DFT results

Crystal  Symmetry  Functional  E_form [eV atom⁻¹]
Cu4Ge  I4/m  r2SCAN  0.02
SrRu2IrGa4  R-3m  r2SCAN  -0.38
filled skutterudite LaRu4As12  -  r2SCAN  -0.56
monoclinic MnFe6Co2  No. 12  r2SCAN  -0.05